zinc-blende GaAs (space group F-43m) by DFT-LDA → unit cell volume 176.4 Å³, number of formula units Z 4
Cd3Cr9S16 (space group P63mc) by r²SCAN → unit-cell volume 1063 Å³, number of formula units Z 2
rhombohedral GaInSc2Se6 (space group R3) by SevenNet-0 (machine-learned potential) → unit-cell volume (hexagonal axes) 737.1 Å³, number of formula units Z 3
WMoSi4 (space group C2/m) by SevenNet-0 (machine-learned potential) → unit cell volume 164.1 Å³, number of atoms in the cell 12
trigonal CuAgCl6 (space group P312) by SevenNet-l3i5 (machine-learned potential) → volume of the conventional unit cell (Z = 1) 178.4 Å³
orthorhombic Ir3Co (space group Pmmm) by r²SCAN → unit cell volume 53.96 Å³, number of atoms in the cell 4
rhombohedral ordered SnSe0.5Te0.5 (space group R-3m) by r²SCAN → unit-cell volume (hexagonal axes, 24 atoms) 712.4 Å³, volume per atom 29.69 Å³
trigonal NiPd2Te6 (space group P-31m) by GGA-PBEsol → conventional cell volume (Z = 1) 209.9 Å³